Simulation summary

formula, symmetry, theory, Re(ε) at 633 nm, ε_2 at 633 nm
TbNi2B2C, I4/mmm, r2SCAN meta-GGA, 2.9, 18
TaP₃, Imm2, r2SCAN meta-GGA, 15, 11
PdAg2F, P-6m2, r2SCAN meta-GGA, 1.4, 8.8
Ir2NbGa, I4/mmm, r2SCAN meta-GGA, 15, 24